Calculated properties

## V2MoO8 (Cmm2)
evGW0@PBEsol results
theoretical min. direct gap: 2.905 eV

## monoclinic BaBiO3 (C2/m), +4.5% axial strain in the [001] direction
DFT-r2SCAN results
remark: doubtful
theoretical min. direct gap: 1.121 eV